Computed values

YZnAl (space group P-6m2) | r2SCAN | unscreened plasma energy of free electrons 4.94 eV | least unscreened plasma energy over polarisations 4.64 eV | lowest plasmon 13.76 eV | interband onset 0.34 eV | plasmonic quality −ε1/ε2 at 633 nm 0.26 | sunlight absorbed by an opaque piece 45 %
Sr4In3 (space group R-3) | r2SCAN | unscreened plasma energy of free electrons 2.24 eV | least unscreened plasma energy over polarisations 2.17 eV | lowest plasmon 9.95 eV | plasmonic quality −ε1/ε2 at 633 nm 0.60 | sunlight absorbed by an opaque piece 37 % | daylight through a 10 nm film 40 %
ScZr3C2S2 (space group P3m1) | r2SCAN | unscreened plasma energy of free electrons 3.16 eV | least unscreened plasma energy over polarisations 1.79 eV | lowest plasmon 20.37 eV | sunlight absorbed by an opaque piece 53 % | daylight through a 10 nm film 40 % | width of hyperbolic range 0.00 eV
intermetallic La2MgPd4Zn3 (space group P-4m2) | r2SCAN | unscreened plasma energy of free electrons 4.39 eV | least unscreened plasma energy over polarisations 4.31 eV | lowest plasmon 10.51 eV | plasmonic quality −ε1/ε2 at 633 nm 0.71 | sunlight absorbed by an opaque piece 35 % | daylight through a 10 nm film 36 %
strontium lanthanum palladium germanide Sr2LaPd4Ge4 (space group Immm) | r2SCAN | unscreened plasma energy of free electrons 3.71 eV | least unscreened plasma energy over polarisations 2.16 eV | lowest plasmon 12.65 eV | plasmonic quality −ε1/ε2 at 633 nm 0.48 | sunlight absorbed by an opaque piece 43 % | daylight through a 10 nm film 45 %
intermetallic SrAu4 (space group C2/m) | r2SCAN | unscreened plasma energy of free electrons 5.43 eV | least unscreened plasma energy over polarisations 4.97 eV | lowest plasmon 8.89 eV | plasmonic quality −ε1/ε2 at 633 nm 0.52 | sunlight absorbed by an opaque piece 39 % | daylight through a 10 nm film 37 %
intermetallic Nb6RuPd (space group Pm-3) | r2SCAN | unscreened plasma energy of free electrons 3.60 eV | lowest plasmon 10.41 eV | plasmonic quality −ε1/ε2 at 633 nm 0.32 | sunlight absorbed by an opaque piece 32 % | daylight through a 10 nm film 12 % | mean interband ε2 from 800 to 2500 nm 70
intermetallic YbSn (space group P4/mmm) | r2SCAN | unscreened plasma energy of free electrons 4.70 eV | least unscreened plasma energy over polarisations 3.09 eV | lowest plasmon 13.14 eV | plasmonic quality −ε1/ε2 at 633 nm 0.26 | sunlight absorbed by an opaque piece 38 % | daylight through a 10 nm film 30 %